Calculated properties

formula & space group & case & method & theoretical E_gap [eV] & lab value \\
\hline
rock-salt calcium oxide & - & biaxial ε_∥ = +1%, (110) plane & PBEsol0 & 5.93 & unstrained CaO (NaCl type, Fm-3m): band gap = 7.0 eV (approximate value) \\
PdIn2 & I4/mcm, tetragonal & biaxial ε_∥ = +0.8%, (100) plane & HSE06 & 0.00 & - \\
Na2SnZrS4 & P2/m & - & HSE06 & 0.25 & - \\
MnP2O6 & C2/c & - & HSE06 & 5.55 & - \\
CaPtAuIn2 & P4/nmm & - & r2SCAN & 0.00 & - \\
Li2Np3PuS6 & C2/m, monoclinic & - & HSE06 & 0.00 & - \\
NiRhBO5 & P-1, triclinic & - & r2SCAN+U & 0.00 & - \\
K3NpCl7 & Cm, monoclinic & - & HSE06 & 3.21 & - \\
Cr2TaNb2N5 & P1, triclinic & - & HSE06 & 0.00 & - \\
BaMgCu5P2 & P4/mmm, tetragonal & - & HSE06 & 0.00 & - \\
kyawthuite (bismuth antimonate) & - & - & HSE06 & 4.33 & - \\
SrW8O24 & I-42m, tetragonal & - & HSE06 & 0.00 & - \\